compound	space group	functional	largest longitudinal e [C/m²]	largest longitudinal d [pC/N]	largest shear d [pC/N]	size of hydrostatic d [pC/N]	largest longitudinal g [mV m/N]	largest thickness coupling k2 [%]
SnAl$_{2}$MgO$_{6}$	R3	r2SCAN	1.44	4.3	4.6	4.1	37.4	5.3